Formula & Symmetry & System & Method & Formation energy with Fermi level in mid gap [eV] \\
\hline
Li2GeF6 & P42/mnm & interstitial H, in the growth that favours it most & r2SCAN with HSE06 band edges & 1.24 \\